Computed values

According to r2SCAN+rVV10, In5As3S3 (No. 25) (at 600 K) has a lattice thermal conductivity (kL) of 1.7 W/(m·K), an isotopically pure lattice thermal conductivity of 1.7 W/(m·K), a phonon thermal conductivity for a grain size of 100 nm of 1.2 W/(m·K), a phonon thermal diffusivity of 1.2 mm²/s, a CV/V of 1.45 MJ/(m³ K) and a heat-capacity-weighted anharmonic linewidth (% of frequency) of 5.4.
According to r2SCAN+rVV10, Nb3SeI3Br4 (No. 156) (at 600 K) has a lattice contribution to the thermal conductivity parallel to a of 1.9 W/(m·K), a lattice thermal conductivity along [010] of 1.9 W/(m·K) and a lattice thermal conductivity κl in the c direction of 0.45 W/(m·K).
At the r2SCAN meta-GGA level, ZnScGaO4 (Imma) (at 600 K) shows a lattice contribution to the thermal conductivity parallel to a of 6.3 W/(m·K), a lattice thermal conductivity along [010] of 6.4 W/(m·K) and a lattice thermal conductivity κl in the c direction of 6.1 W/(m·K).
At the r2SCAN meta-GGA level, BiLiF4 (No. 88) (at 300 K) shows a lattice contribution to the thermal conductivity parallel to a of 2.0 W/(m·K), a lattice thermal conductivity along [010] of 2.0 W/(m·K) and a lattice thermal conductivity κl in the c direction of 2.3 W/(m·K).
At the r2SCAN+rVV10 level, Cu2AuF8 (P-1) (at 300 K) shows a lattice thermal conductivity (kL) of 2.9 W/(m·K), an isotopically pure lattice thermal conductivity of 2.9 W/(m·K), a phonon thermal conductivity for a grain size of 100 nm of 2.3 W/(m·K), a phonon thermal diffusivity of 1.1 mm²/s, a CV/V of 2.72 MJ/(m³ K) and a heat-capacity-weighted anharmonic linewidth (% of frequency) of 3.8.
According to r2SCAN meta-GGA, NbNiIn (F-43m) (at 600 K) has a lattice thermal conductivity (kL) of 7.4 W/(m·K), an isotopically pure lattice thermal conductivity of 7.4 W/(m·K), a phonon thermal conductivity for a grain size of 100 nm of 5.2 W/(m·K), a phonon thermal diffusivity of 3.2 mm²/s, a CV/V of 2.31 MJ/(m³ K) and a heat-capacity-weighted anharmonic linewidth (% of frequency) of 1.7.
At the r2SCAN meta-GGA level, ordered Mg0.75Cd0.25O (No. 47) (at 300 K) shows a lattice contribution to the thermal conductivity parallel to a of 11 W/(m·K), a lattice thermal conductivity along [010] of 7.7 W/(m·K) and a lattice thermal conductivity κl in the c direction of 6.1 W/(m·K).
According to r2SCAN meta-GGA, CaMgSe2 (R-3m) (at 300 K) has a lattice contribution to the thermal conductivity parallel to a of 5.3 W/(m·K), a lattice thermal conductivity along [010] of 5.3 W/(m·K) and a lattice thermal conductivity κl in the c direction of 6.4 W/(m·K).
According to r2SCAN meta-GGA, RhLiS2 (No. 164) (at 300 K) has a lattice thermal conductivity (kL) of 10 W/(m·K), an isotopically pure lattice thermal conductivity of 10 W/(m·K), a phonon thermal conductivity for a grain size of 100 nm of 7.6 W/(m·K), a phonon thermal diffusivity of 4.4 mm²/s, a CV/V of 2.33 MJ/(m³ K) and a heat-capacity-weighted anharmonic linewidth (% of frequency) of 2.3.
According to r2SCAN meta-GGA, ilmenite-type ZnGeO3 (R-3) (at 300 K) has a lattice contribution to the thermal conductivity parallel to a of 11 W/(m·K), a lattice thermal conductivity along [010] of 11 W/(m·K) and a lattice thermal conductivity κl in the c direction of 7.1 W/(m·K).
According to r2SCAN meta-GGA, MgGe2O5 (P-1) (at 600 K) has a lattice thermal conductivity (kL) of 4.4 W/(m·K), an isotopically pure lattice thermal conductivity of 4.4 W/(m·K), a phonon thermal conductivity for a grain size of 100 nm of 3.6 W/(m·K), a phonon thermal diffusivity of 1.2 mm²/s, a CV/V of 3.69 MJ/(m³ K) and a heat-capacity-weighted anharmonic linewidth (% of frequency) of 3.5.
At the r2SCAN meta-GGA level, calcium hafnate (No. 148) (at 600 K) shows a lattice thermal conductivity (kL) of 4.8 W/(m·K), an isotopically pure lattice thermal conductivity of 4.8 W/(m·K), a phonon thermal conductivity for a grain size of 100 nm of 3.3 W/(m·K), a phonon thermal diffusivity of 1.7 mm²/s, a CV/V of 2.87 MJ/(m³ K) and a heat-capacity-weighted anharmonic linewidth (% of frequency) of 3.9.
According to r2SCAN meta-GGA, Au2BaO4 (No. 88) (at 600 K) has a lattice contribution to the thermal conductivity parallel to a of 5.1 W/(m·K), a lattice thermal conductivity along [010] of 5.1 W/(m·K) and a lattice thermal conductivity κl in the c direction of 6.3 W/(m·K).
According to r2SCAN meta-GGA, Sm2SCl4 (No. 15) (at 300 K) has a lattice thermal conductivity (kL) of 1.2 W/(m·K), an isotopically pure lattice thermal conductivity of 1.2 W/(m·K), a phonon thermal conductivity for a grain size of 100 nm of 0.93 W/(m·K), a phonon thermal diffusivity of 0.73 mm²/s, a CV/V of 1.60 MJ/(m³ K) and a heat-capacity-weighted anharmonic linewidth (% of frequency) of 3.7.
According to r2SCAN+rVV10, Cd4Te3S (Pmn21) (at 300 K) has a lattice thermal conductivity (kL) of 2.8 W/(m·K), an isotopically pure lattice thermal conductivity of 2.9 W/(m·K), a phonon thermal conductivity for a grain size of 100 nm of 1.4 W/(m·K), a phonon thermal diffusivity of 2.3 mm²/s, a CV/V of 1.25 MJ/(m³ K) and a heat-capacity-weighted anharmonic linewidth (% of frequency) of 2.6.
At the r2SCAN meta-GGA level, ErSeO3Cl (No. 62) (at 300 K) shows a lattice thermal conductivity (kL) of 2.3 W/(m·K), an isotopically pure lattice thermal conductivity of 2.3 W/(m·K), a phonon thermal conductivity for a grain size of 100 nm of 1.8 W/(m·K), a phonon thermal diffusivity of 1.3 mm²/s, a CV/V of 1.85 MJ/(m³ K) and a heat-capacity-weighted anharmonic linewidth (% of frequency) of 2.6.
According to r2SCAN+rVV10, MgCaBaAsP (No. 36) (at 300 K) has a lattice thermal conductivity (kL) of 2.7 W/(m·K), an isotopically pure lattice thermal conductivity of 2.8 W/(m·K), a phonon thermal conductivity for a grain size of 100 nm of 1.9 W/(m·K), a phonon thermal diffusivity of 1.9 mm²/s, a CV/V of 1.43 MJ/(m³ K) and a heat-capacity-weighted anharmonic linewidth (% of frequency) of 1.5.
According to r2SCAN+U, Cr3Sr2O8 (No. 2) (at 600 K) has a lattice thermal conductivity (kL) of 3.9 W/(m·K), an isotopically pure lattice thermal conductivity of 3.9 W/(m·K), a phonon thermal conductivity for a grain size of 100 nm of 3.0 W/(m·K), a phonon thermal diffusivity of 1.3 mm²/s, a CV/V of 3.02 MJ/(m³ K) and a heat-capacity-weighted anharmonic linewidth (% of frequency) of 4.1.
At the r2SCAN meta-GGA level, YMoB4 (Pbam) (at 300 K) shows a lattice contribution to the thermal conductivity parallel to a of 43 W/(m·K), a lattice thermal conductivity along [010] of 39 W/(m·K) and a lattice thermal conductivity κl in the c direction of 49 W/(m·K).
In the lab, MnF2 (P42/mnm) shows a thermal conductivity of 7.7 W/(m K) (single crystal, along a, 300 K). According to r2SCAN+U, manganese difluoride (No. 205) (at 300 K) has a lattice thermal conductivity (kL) of 3.5 W/(m·K), an isotopically pure lattice thermal conductivity of 3.5 W/(m·K), a phonon thermal conductivity for a grain size of 100 nm of 3.1 W/(m·K), a phonon thermal diffusivity of 1.2 mm²/s, a CV/V of 3.04 MJ/(m³ K) and a heat-capacity-weighted anharmonic linewidth (% of frequency) of 4.8.
At the r2SCAN meta-GGA level, BeMgSi2P4 (No. 82) (at 600 K) shows a lattice contribution to the thermal conductivity parallel to a of 15 W/(m·K), a lattice thermal conductivity along [010] of 15 W/(m·K) and a lattice thermal conductivity κl in the c direction of 16 W/(m·K).
At the r2SCAN meta-GGA level, PbNa6O5 (No. 107) (at 300 K) shows a lattice thermal conductivity (kL) of 2.8 W/(m·K), an isotopically pure lattice thermal conductivity of 2.8 W/(m·K), a phonon thermal conductivity for a grain size of 100 nm of 2.3 W/(m·K), a phonon thermal diffusivity of 1.1 mm²/s, a CV/V of 2.62 MJ/(m³ K) and a heat-capacity-weighted anharmonic linewidth (% of frequency) of 4.6.
At the r2SCAN meta-GGA level, SrBa2O3 (No. 71) (at 300 K) shows a lattice thermal conductivity (kL) of 2.7 W/(m·K), an isotopically pure lattice thermal conductivity of 2.7 W/(m·K), a phonon thermal conductivity for a grain size of 100 nm of 2.0 W/(m·K), a phonon thermal diffusivity of 1.4 mm²/s, a CV/V of 1.93 MJ/(m³ K) and a heat-capacity-weighted anharmonic linewidth (% of frequency) of 7.7.
According to r2SCAN meta-GGA, ordered MgSiAs0.5P1.5 (No. 5) (at 300 K) has a lattice contribution to the thermal conductivity parallel to a of 19 W/(m·K), a lattice thermal conductivity along [010] of 18 W/(m·K) and a lattice thermal conductivity κl in the c direction of 21 W/(m·K).